{"compound": "ThCr2Si2-type BaRh2As2", "space_group": "I4/mmm", "method": "r²SCAN", "cell volume V [Å³]": 214.1, "number of atoms in the cell": 10}
{"compound": "Al3P2As", "space_group": "Imm2", "method": "GFN1-xTB (tight binding)", "unit-cell volume [Å³]": 257.0, "number of atoms in the cell": 12, "volume per atom [Å³]": 21.42}